DFT results

crystal & space group & method & result \\
\hline
YbCuGe & P63/mmc & r²SCAN & elastic constant C11 173 GPa; elastic constant C12 58.2 GPa; elastic constant C13 58.8 GPa; elastic constant C33 60.9 GPa; elastic constant C44 48.5 GPa \\
Ga2ZnTeS3 & No. 1 & r²SCAN & elastic constant C11 69.0 GPa; elastic constant C12 34.7 GPa; elastic constant C13 37.7 GPa; elastic constant C22 69.0 GPa; elastic constant C23 37.7 GPa; elastic constant C33 75.0 GPa \\
laihunite (Fe3Si2O8) & - & r2SCAN+U & elastic constant C44 76.8 GPa; elastic constant C55 73.8 GPa; elastic constant C66 49.1 GPa; elastic constant C15 -29.7 GPa; elastic constant C25 -21.2 GPa; elastic constant C35 -28.5 GPa \\
Ag2P3 & No. 12 & r²SCAN & elastic constant C46 2.9 GPa \\
AlMn3V2 & No. 65 & r²SCAN & elastic constant C44 108 GPa; elastic constant C55 110 GPa; elastic constant C66 58.4 GPa \\
C8H40N4O16P4 & No. 14 & r2SCAN+rVV10 & elastic constant C46 -2.6 GPa \\
MnFe2Sb2P6O24 & No. 148 & r2SCAN+U & elastic constant C11 130 GPa; elastic constant C12 6.9 GPa; elastic constant C13 65.9 GPa; elastic constant C33 157 GPa; elastic constant C44 51.3 GPa; elastic constant C14 -8.6 GPa \\
nickel niobate (NiNb2O6) & No. 150 & r2SCAN+U and HSE06 & elastic constant C11 306 GPa; elastic constant C12 132 GPa; elastic constant C13 155 GPa; elastic constant C33 324 GPa; elastic constant C44 111 GPa; elastic constant C14 0.4 GPa \\
CuEu2KS6 & No. 70 & r²SCAN & elastic constant C11 61.0 GPa; elastic constant C12 6.9 GPa; elastic constant C13 17.6 GPa; elastic constant C22 66.0 GPa; elastic constant C23 12.9 GPa; elastic constant C33 35.7 GPa \\
Mn3Fe & Immm & r²SCAN & elastic constant C44 90.3 GPa; elastic constant C55 115 GPa; elastic constant C66 121 GPa \\
Co2TaYSb2 & No. 31 & r²SCAN & elastic constant C11 240 GPa; elastic constant C12 94.9 GPa; elastic constant C13 63.1 GPa; elastic constant C22 203 GPa; elastic constant C23 58.5 GPa; elastic constant C33 266 GPa \\
SrAgCrTe3 & P21/m & r2SCAN+rVV10 & elastic constant C46 -3.0 GPa \\
AlYSr2S5 & No. 36 & r²SCAN & elastic constant C11 119 GPa; elastic constant C12 29.9 GPa; elastic constant C13 29.1 GPa; elastic constant C22 63.5 GPa; elastic constant C23 39.7 GPa; elastic constant C33 66.7 GPa \\
ZnMgBaGe2 & No. 119 & r²SCAN & elastic constant C11 108 GPa; elastic constant C12 25.2 GPa; elastic constant C13 33.8 GPa; elastic constant C33 80.1 GPa; elastic constant C44 46.0 GPa; elastic constant C66 37.6 GPa \\
gamma-lithium orthovanadate & - & r²SCAN & elastic constant C11 114 GPa; elastic constant C12 60.2 GPa; elastic constant C13 43.3 GPa; elastic constant C22 119 GPa; elastic constant C23 45.9 GPa; elastic constant C33 84.9 GPa \\
CoFe5V6 & No. 71 & r²SCAN & elastic constant C11 260 GPa; elastic constant C12 78.6 GPa; elastic constant C13 53.2 GPa; elastic constant C22 226 GPa; elastic constant C23 80.4 GPa; elastic constant C33 251 GPa \\